According to r2SCAN, the (110) surface of zincblende Ge$_{0.5}$Si$_{0.5}$ (F$\bar{4}$3m, no. 216) (top layer GeSi, then GeSi) has a specific surface energy of 1.44 J m-2. According to HSEsol, monoclinic Ru$_{4}$CoNi$_{5}$ (P2/m, no. 10) (remark: doubtful) has a ΔE$_{mix}$ vs. R$\bar{3}$m Ru$_{2}$Co$_{3}$ and R$\bar{3}$m Ru$_{2}$Ni$_{3}$ of -31.96 meV per atom. At the r2SCAN level, Li2SrBe4O6 (P4/ncc) shows a m$_{e}$* of 1.70 m₀. At the HSE06+SOC level, Al0.75Ga0.25As0.1875Sb0.8125/InP on InP(001) shows a CBO (InP − Al$_{0.75}$Ga$_{0.25}$As$_{0.1875}$Sb$_{0.8125}$) of -0.640 eV, a VBO (Al$_{0.75}$Ga$_{0.25}$As$_{0.1875}$Sb$_{0.8125}$ − InP) of 0.841 eV, a calculated bandgap of Al$_{0.75}$Ga$_{0.25}$As$_{0.1875}$Sb$_{0.8125}$ of 1.184 eV and a calculated bandgap of InP of 1.384 eV.